{"compound": "tetragonal Ga4Au3MgBa2", "space_group": "P-4m2, tetragonal", "method": "DFT (r2SCAN)", "worst-axis resistivity scaling figure of merit ρ0 × λ [×10⁻¹⁶ Ω m²]": 27.1}
{"compound": "Rb3NbTe3Se", "space_group": "R3m", "method": "hybrid DFT (HSE06)", "calculated lowest direct bandgap [eV]": 1.85, "calculated band-gap energy (incl. SOC) [eV]": 1.73, "calculated smallest direct gap including spin–orbit coupling (SOC) [eV]": 1.73}
{"compound": "tetragonal ZnSnP2(110)/cubic InP(110) heterostructure", "method": "r2SCAN+rVV10 with dielectric-dependent hybrid r2SCAN band edges", "remark": "not checked against measurements", "VBO (ZnSnP2 − InP) [eV]": 0.10, "CBO (ZnSnP2 − InP) [eV]": 0.34}
{"compound": "SiPN3", "space_group": "P21", "method": "DFT (r2SCAN)", "elastic tensor component C44 [GPa]": 76.5, "elastic tensor component C55 [GPa]": 90.6, "elastic tensor component C66 [GPa]": 154, "elastic tensor component C15 [GPa]": 3.4, "elastic tensor component C25 [GPa]": -2.4, "elastic tensor component C35 [GPa]": -1.1}
{"compound": "triclinic C14H32N6", "space_group": "P-1, triclinic", "method": "r2SCAN+rVV10", "elastic tensor component C24 [GPa]": 3.7, "elastic tensor component C25 [GPa]": 1.9, "elastic tensor component C26 [GPa]": 3.0, "elastic tensor component C34 [GPa]": 6.5, "elastic tensor component C35 [GPa]": 1.8, "elastic tensor component C36 [GPa]": -2.1}
{"compound": "trigonal V5Ba5O14", "space_group": "P-3m1, trigonal", "system": "(10-10) face", "method": "DFT (r2SCAN)", "γ_surf [J m-2]": 0.92}
{"compound": "orthorhombic CsVO6S", "space_group": "Pbcm, orthorhombic", "method": "DFT (r2SCAN)", "E_f [eV atom⁻¹]": -2.10}
{"compound": "amorphous GeO2", "system": "Si on Ge's site", "method": "hybrid DFT (HSE06)", "remark": "this method missed its lab check; a learned potential made the glass; only 2 of 6 sites gave a value", "spread (1σ) across sites of the vertical defect level above Ev for charge +1 to 0 [eV]": 0.23}
{"compound": "triclinic AlMnBO5", "space_group": "P-1, triclinic", "method": "r2SCAN+U", "ρ [g cm⁻³]": 4.27, "decomposition energy ΔEd (compound minus competing phases) [meV atom⁻¹]": 78}
{"compound": "MoN on 6H-SiC(000-1)", "method": "r2SCAN with HSE06 band edges", "remark": "this method failed its lab check", "φBn [eV]": 1.17, "φBp [eV]": 1.74}
{"compound": "CuAu-I ordered In0.5Ga0.5As", "space_group": "P-4m2, tetragonal", "method": "DFT (r2SCAN)", "large-polaron binding energy for holes [meV]": 4, "binding energy Eb of the Frohlich electron polaron [meV]": 1}
{"compound": "monoclinic Mg6Y6N4Se7Br2F2", "space_group": "C2/m, monoclinic", "method": "DFT (r2SCAN)", "modulus of rigidity [GPa]": 42, "modulus of elasticity in tension [GPa]": 106}
{"compound": "monoclinic FePSe", "space_group": "P2_1/c, monoclinic", "method": "r2SCAN + SOC", "remark": "The undoped crystal's own electrons and holes change the coefficient by 10 μV/K or more up to 10¹⁸ per cm³ at 300 K, up to 10²⁰ at 600 K and up to 10²⁰ at 900 K, and the second set's often at heavier doping and lower temperature too. Those values, of which some even have their sign reversed, hang on the gap, and on giving electrons and holes the same relaxation time. r2SCAN usually makes a gap too narrow. HSE06 gives these bands a gap of 0.94 eV", "ratio of electrical conductivity to relaxation time at 300 K without doping [×10¹⁸ per Ω m s]": 0.0083, "ratio of electrical conductivity to relaxation time at 600 K without doping [×10¹⁸ per Ω m s]": 0.35, "ratio of electrical conductivity to relaxation time at 900 K without doping [×10¹⁸ per Ω m s]": 1.6}
{"compound": "monoclinic Ni2U3P4", "space_group": "C2/m, monoclinic", "method": "DFT (r2SCAN)", "band center ε_3p − EF of occupied P states [eV]": -3.51}
{"compound": "orthorhombic GaZn5Pt6", "space_group": "Immm, orthorhombic", "method": "DFT (r2SCAN)", "bare conduction-electron plasma energy Ep [eV]": 7.04, "lowest unscreened intraband plasma energy over electric-field directions [eV]": 5.96, "energy of the lowest-lying plasmon [eV]": 16.13, "−ε′/ε″ (633 nm)": 0.38, "opaque-surface solar absorptance α_sol [%]": 35, "visible light transmittance of a 10 nm film [%]": 34}
{"compound": "monoclinic C14H10ClP", "space_group": "P2_1, monoclinic", "method": "r2SCAN+rVV10 shifted to the HSE06 gap", "static refractive index n(0)": 1.88, "electronic contribution to the dielectric constant": 3.55, "real part of the complex refractive index at 589 nm": 1.94, "Δn (long-wavelength limit)": 0.159, "refractive-index anisotropy at 589 nm": 0.180, "Abbe number": 22}
{"compound": "tetragonal SnZn2Se4", "space_group": "I-4, tetragonal", "method": "r2SCAN+rVV10", "remark": "without LO-TO splitting", "ω_max(Γ) [1/cm]": 246}
{"compound": "Pd(111) bonded to ZrSiO4(100) (zircon type)", "method": "r2SCAN+rVV10", "remark": "this method failed a lab check: a work of adhesion's change between two substrates", "W_sep [J m-2]": 1.01, "min(W_sep, 2γ_metal) [J m-2]": 1.01, "wetting angle [deg]": 118}
{"compound": "rhombohedral PdBi2CaO6", "space_group": "R3, rhombohedral", "method": "r2SCAN + SOC", "remark": "The undoped crystal's own electrons and holes change the coefficient by 10 μV/K or more up to 10¹⁸ per cm³ at 900 K, and the second set's often at heavier doping and lower temperature too. Those values hang on the gap, and on giving electrons and holes the same relaxation time. r2SCAN usually makes a gap too narrow. HSE06 gives these bands a gap of 2.23 eV", "σaa/τ at zero doping and T = 600 K [×10¹⁸ per Ω m s]": 3e-05, "σaa/τ at zero doping and T = 900 K [×10¹⁸ per Ω m s]": 0.0037, "σcc/τ at zero doping and T = 600 K [×10¹⁸ per Ω m s]": 3e-05, "σcc/τ at zero doping and T = 900 K [×10¹⁸ per Ω m s]": 0.0035}
{"compound": "defect chalcopyrite In2ZnTe4", "system": "holes in the valence band", "method": "r2SCAN + SOC", "Seebeck coefficient α for a doping density of 1e+18/cm³ at 300 K [μV/K]": 443, "Seebeck coefficient α for a doping density of 1e+19/cm³ at 300 K [μV/K]": 261, "Seebeck coefficient α for a doping density of 1e+20/cm³ at 300 K [μV/K]": 113, "Seebeck coefficient α for a doping density of 1e+21/cm³ at 300 K [μV/K]": 34}
{"compound": "amorphous Al55B26Si19 oxynitride with 5% N", "method": "r2SCAN+rVV10", "remark": "a learned potential made the glass", "mean Born charge of Al [e]": 2.78, "mean Born charge of B [e]": 2.16, "mean Born charge of N [e]": -1.99, "mean Born charge of O [e]": -1.72, "mean Born charge of Si [e]": 3.15}
{"compound": "monoclinic ScBiSr2O6", "space_group": "P2_1/c, monoclinic", "system": "T = 300 K", "method": "DFT (r2SCAN)", "a-axis lattice thermal conductivity of a single 100 nm grain [W m-1 K-1]": 2.5, "lattice thermal conductivity along the b axis within a single 100 nm grain [W m-1 K-1]": 2.4, "lattice thermal conductivity κL of an individual 100 nm crystallite along the c axis [W m-1 K-1]": 2.6}
{"compound": "triclinic C18H16N4O2S", "space_group": "P1, triclinic", "method": "r2SCAN + SOC", "SOC-induced valence-band spin splitting [meV]": 0.00, "magnitude of the conduction-band spin splitting [meV]": 1}
{"compound": "RbCrO3Cl", "space_group": "P21/c", "method": "DFT (r2SCAN)", "average electron effective mass [m0]": 11.00}
{"compound": "orthorhombic V2Pt3Se8", "space_group": "Pbam, orthorhombic", "method": "DFT (r2SCAN)", "average net Bader charge per Pt atom [e]": -0.04, "average net Bader charge per V atom [e]": 1.43, "average net Bader charge per Se atom [e]": -0.34}
{"compound": "orthorhombic YB3O6", "space_group": "Ibam, orthorhombic", "system": "F replacing O, 8j site at (0.07, 0.16, 0), most favorable growth conditions for the defect", "method": "r2SCAN with HSE06 band edges", "formation energy (EF = Eg/2) [eV]": 1.00}
{"compound": "monoclinic ordered H3In0.5Ga0.5NF3", "space_group": "Cm, monoclinic", "system": "+2% (001) biaxial strain, out-of-plane dimension fixed", "method": "HSE06@PBE", "calculated energy gap [eV]": 6.70}
{"compound": "rhombohedral Ta4Ag2O11", "space_group": "R-3c, rhombohedral", "system": "F replacing O, 36f position, fractional coordinates 0.03, 0.28, 0.53, with the compound's decomposition products as reservoirs", "method": "r2SCAN with HSE06 band edges", "remark": "further charges may be stable", "charge-state +1 formation energy (EF at the VB maximum) [eV]": -1.52, "charge-state 0 formation energy (EF at the VB maximum) [eV]": 2.61}
{"compound": "trigonal Hf2CN4", "space_group": "P-3m1, trigonal", "system": "N vacancy, 2d position, fractional coordinates 1/3, 2/3, 0.61", "method": "hybrid DFT (HSE06)", "remark": "further charges may be stable", "(3+/2+) thermodynamic transition level above the valence band edge [eV]": 1.12, "(3+/2+) thermodynamic transition level below the conduction band edge [eV]": 2.42, "(2+/+) thermodynamic transition level above the valence band edge [eV]": 1.53, "(2+/+) thermodynamic transition level below the conduction band edge [eV]": 2.01, "(+/−) thermodynamic transition level above the valence band edge [eV]": 3.21, "(+/−) thermodynamic transition level below the conduction band edge [eV]": 0.34}
{"compound": "monoclinic ScYLa2O6", "space_group": "P2_1/c, monoclinic", "system": "(001)-plane biaxial strain: +1.6%", "method": "HSEsol", "calculated minimum direct energy gap [eV]": 5.938}
{"compound": "trigonal CaSr2", "space_group": "P-3m1, trigonal", "method": "DFT (r2SCAN)", "ρ [g cm⁻³]": 2.29}
{"compound": "trigonal SnCuPdCo", "space_group": "P3m1, trigonal", "method": "DFT-PBEsol", "remark": "without LO-TO splitting", "ω_max(Γ) [1/cm]": 287}